formula; space group; method; result
RbCdBr3; Pnma; DFT-r2SCAN; unit cell volume (Z = 4) 639.6 Å³
IrBe3; I4/mmm, tetragonal; DFT-PBEsol; "conventional cell volume 76.16 Å³; number of formula units Z 2; volume per atom 9.520 Å³"